DFT-r2SCAN predicts that Sc2Mn2Fe15 (No. 166) has a states at the Fermi level of 0.69 per eV per atom.
DFT-r2SCAN gives YPt2O4 (No. 88) a states at the Fermi level of 0.28 per eV per atom.
r2SCAN+rVV10 gives La5YP6 (No. 12) a states at the Fermi level of 0.024 per eV per atom.
DFT-r2SCAN predicts that YSe2 (No. 129) has a states at the Fermi level of 0.13 per eV per atom.
DFT-r2SCAN gives ScPd8Ga2 (No. 12) a states at the Fermi level of 0.39 per eV per atom.
r2SCAN+rVV10 predicts that ZrTaSe4 (No. 10) has a states at the Fermi level of 0.35 per eV per atom.
DFT-r2SCAN predicts that CaMgGa (No. 189) has a states at the Fermi level of 0.62 per eV per atom.
DFT-r2SCAN predicts that Ca3RhSi3 (No. 63) has a states at the Fermi level of 0.47 per eV per atom.